Computed values

[the study of a defect in HSE06 (with r²SCAN+rVV10's lattice and size correction)] Al₂TeSe₂ (No. 109), Br_Se defect: Br donor level below the conduction band minimum (HSE06) = 1.25 eV, defect acceptor ionization energy EA − EV calculated with HSE06 = 2.07 eV, distance of the deepest charge transition level from the closer band edge, calculated with HSE06 = 1.25 eV